DFT results

PtCoLa2C (space group P4/mmm, No. 123) by DFT (r2SCAN) → d ln M/d ln V 2.38, bulk modulus 100 GPa
BiAlTe (space group Pnma) by r2SCAN+rVV10 → K0 27 GPa
Pu3MnNa4S8 (space group R-3m, No. 166) by DFT (r2SCAN) → DOS at the Fermi level (SOC included) 0.61 per eV per atom
ZnBaTe2O7 (space group Ama2, No. 40) by r2SCAN shifted to the HSE06 gap → index of refraction for a-polarized light (589 nm) 2.03, index of refraction along b at a wavelength of 589 nm 1.94, refractive index n in the crystallographic c direction at λ = 589 nm 2.06
AlCdSbTe (space group Pmm2, No. 25) by DFT (r2SCAN) → density ρ 5.01 g/cm3, cohesion energy 2.72 eV atom⁻¹
Li2NbO3 (space group Immm) by DFT (r2SCAN) → CIELAB lightness L* 63, CIE a* -9, color parameter b* 39, C* value in CIELAB color space 40
P-6m2 InSe (0001)/R3c BaB2O4 (11-20) interface by r2SCAN+rVV10 → work per unit area to separate the interface into two free surfaces 0.29 J m-2, d_min (film–substrate) 2.96 Å, interface dipole potential step ΔV 0.46 eV
ZnPdSr2 (space group R3m, No. 160) by DFT-PBEsol → cell volume per atom 32.1 Å³ per atom
NbMg2N3 (space group C2/c, No. 15), point defect Pr_Mg, in the growth that favours it most by r2SCAN with HSE06 band edges (remark: further charges may be stable) → E_form (EF at midgap) 1.30 eV
Mg2Pd6B (space group P4/mmm) by DFT (r2SCAN) → reflectance at a wavelength of 450 nm 58 %, reflectance at a wavelength of 550 nm 63 %, reflectance at a wavelength of 633 nm 64 %, reflectance at a wavelength of 650 nm 65 %
Nb3Ta2HfN6 (space group P-6m2, No. 187) by DFT (LDA) → density of electronic states g(E) within roughly 0.4 eV on either side of the Fermi level 0.231 states/eV per atom
InSeO4H (space group P-1, No. 2), point defect V_H, site 2i at 0.16 0.24 0.39 by hybrid DFT (HSE06) → trap level Et − Ev (+2/+1) 0.38 eV, trap depth Ec − Et (+2/+1) 4.79 eV, trap level Et − Ev (+1/0) 1.26 eV, trap depth Ec − Et (+1/0) 3.91 eV, trap level Et − Ev (0/−1) 2.07 eV, trap depth Ec − Et (0/−1) 3.09 eV
TeSeO (100) (space group P21/m, No. 11), terminated by Se over O, from the bulk band edges by hybrid DFT (HSE06) → E_vac − E_VBM 6.06 eV
C12H11Br2NO2 (space group P-1, No. 2) by hybrid DFT (HSE06) → calculated min. direct gap 2.86 eV, calculated Eg (with SOC) 2.86 eV
GaInZnSe2S2 (space group P1, No. 1), conduction-band electrons by r2SCAN+SOC → Seebeck coefficient at 600 K and a carrier concentration of 1e+18 cm⁻³ -381 μV K⁻¹, Seebeck coefficient at 600 K and a carrier concentration of 1e+19 cm⁻³ -194 μV K⁻¹, Seebeck coefficient at 600 K and a carrier concentration of 1e+20 cm⁻³ -64 μV K⁻¹
Ga6Mn (space group P21/m, No. 11) by DFT (r2SCAN) → K0 60 GPa
CeLiKBr6 (space group P-31c, No. 163) by r2SCAN+rVV10 → E_above_hull 21 meV/atom, cohesion energy 3.56 eV atom⁻¹, density ρ 3.65 g/cm3
Ga5Pt (space group I4/mcm, No. 140) by DFT (r2SCAN) → shear modulus 54.2 GPa, Young's modulus E 137 GPa, lateral contraction ratio ν 0.27, density ρ 8.78 g/cm3, bulk modulus 96.3 GPa, universal anisotropy index A^U 0.42
bismuth oxide (Bi2O3) (space group P21/c, No. 14), point defect F_O, site 4e at 0.22 0.56 0.57, in the growth that favours it most by r2SCAN with HSE06 band edges (remark: further charges may be stable) → E_form (EF at midgap) -0.02 eV
NaAg2HCl4 (space group Fmm2) by DFT (r2SCAN) → Vzz(H) 0.46 ×10²¹ V/m², asymmetry parameter η of the H EFG tensor 0.21, magnitude of the H quadrupole coupling constant 0.032 MHz, highest NQR transition frequency for H 0.026 MHz
potassium hexafluorozirconate (K2ZrF6) (space group C2/c, No. 15) by DFT (r2SCAN) → K0 47 GPa
largely disordered Sr3Ta on amorphous HfO2 by r2SCAN with HSE06 band edges (remark: a learned potential made the glass; doubtful) → p-type barrier height 4.625 eV
Sc3RhPd2Ga3 (space group P-62m) by DFT (r2SCAN) → plasma frequency ωp 3.08 eV, vF,rms 3.14 ×10⁵ m/s, ρλ 18.1 ×10⁻¹⁶ Ω m², lowest free-carrier plasma energy 2.96 eV, maximum plasma frequency 3.13 eV, product of bulk resistivity and mean free path (ρ0λ) along the optimal axis 17.8 ×10⁻¹⁶ Ω m²
BaPdF6 (space group R-3) by DFT (r2SCAN) → E_above_hull 55 meV/atom, cohesion energy 3.99 eV atom⁻¹, density ρ 4.73 g/cm3